AlInSbBi in Pmm2 by PET-MAD-S 1.6 (machine-learned potential) -> conventional cell volume (4 atoms) 134.3 Å³
Cs2Sb2SSe3 in P1 by PET-OMAD-S (machine-learned potential) -> unit cell volume 308.9 Å³, number of formula units Z 1
HgMg4S3Se2 in R3m by MACE-MPA-0 (machine-learned potential) -> volume of the conventional unit cell (hexagonal axes) 767.1 Å³, number of formula units Z 3
Rh2CuSi in Fm-3m by PET-OMAD-S (machine-learned potential) -> unit-cell volume 197.2 Å³, number of atoms in the cell 16, volume per atom 12.33 Å³
InGaAl2O6 in Cm by MACE-MPA-0+D3(BJ) (machine-learned potential) -> cell volume V (20 atoms) 218.9 Å³
Ca5Sm2Rh in P21/m by DFT (PBEsol) -> conventional cell volume 576.0 Å³, number of atoms in the cell 16
VAu in P4/nmm by r2SCAN meta-GGA -> cell volume V (Z = 2) 62.05 Å³
Nb3VC2N2 in Pmm2 by DFT (PBEsol) -> unit cell volume 82.65 Å³, number of formula units Z 1, volume per atom 10.33 Å³
Ca2RuBiO6 in C2/m by r2SCAN meta-GGA -> unit cell volume (Z = 2) 270.8 Å³
Zn16PdSn15O48 in R3 by r2SCANh -> unit cell volume (hexagonal axes) 2659 Å³, number of atoms in the cell 240, volume per atom 11.08 Å³
YBi3Ti3O12 in Pc by r2SCAN meta-GGA -> unit cell volume 484.1 Å³, number of formula units Z 2, volume per atom 12.74 Å³
MgInBr3 in P63/mmc by r2SCAN+rVV10 -> cell volume V 291.2 Å³, number of formula units Z 2
BaZn2Sb2 in P4/nmm by DFT (PBEsol) -> volume of the unit cell (10 atoms) 255.5 Å³
WIrO4 in P-421m by r2SCAN meta-GGA -> volume of the unit cell (12 atoms) 132.9 Å³
Ca2HfS4 in I4/mmm by DFT (PBEsol) -> unit-cell volume (Z = 2) 332.2 Å³
Pt10NiPd in P2/m by DFT (PBEsol) -> volume of the conventional unit cell (12 atoms) 178.0 Å³
IrGe2 in Pnnm by GAM -> cell volume 107.2 Å³, number of formula units Z 2
HgCu2SbS4 in I-42m by r2SCAN meta-GGA -> volume of the conventional unit cell 352.0 Å³, number of formula units Z 2, volume per atom 22.00 Å³
C7H3F2N in P21/m by PET-MAD-S 1.6+D3(BJ) (machine-learned potential) -> unit cell volume 299.0 Å³, number of atoms in the cell 26
Li2SmNd in Fm-3m by DFT (PBEsol) -> conventional cell volume 448.4 Å³, number of formula units Z 4
HfW in Cmmm by DFT-LDA -> cell volume V 69.17 Å³, number of atoms in the cell 4
rock-salt SnAs in Fm-3m by DFT (PBE) -> conventional cell volume (Z = 4) 198.7 Å³
TaSe2 (tantalum diselenide) in P63/mmc by DFT (PBEsol) -> cell volume V (Z = 2) 143.3 Å³
A15 trichromium silicide by PET-OMat-S (machine-learned potential) -> unit-cell volume 91.96 Å³, number of atoms in the cell 8
CaHf2SnO6 in R-3 by DFT (PBE) -> cell volume V (hexagonal axes, Z = 6) 1029 Å³
WTeSe4 in P2/m by rVV10 -> volume of the unit cell 157.3 Å³, number of atoms in the cell 6
BeCd2Hg2Se5 in I-4m2 by r2SCAN meta-GGA -> volume of the unit cell 529.6 Å³, number of formula units Z 2, volume per atom 26.48 Å³
HfMn2P2 in I4/mmm by PET-OMat-S (machine-learned potential) -> unit cell volume (10 atoms) 131.1 Å³
anti-Ruddlesden-Popper Sr4P2O by HSE06 hybrid DFT -> cell volume V (14 atoms) 367.5 Å³
MgCuAs in Pnma by r2SCAN meta-GGA -> volume of the conventional unit cell 194.5 Å³, number of atoms in the cell 12
TaNbTi4Mo2 in P-4m2 by r2SCAN meta-GGA -> unit cell volume 133.7 Å³, number of atoms in the cell 8
Sc2ZnPd in Fm-3m by HSE06 hybrid DFT -> volume of the unit cell (16 atoms) 294.9 Å³, volume per atom 18.43 Å³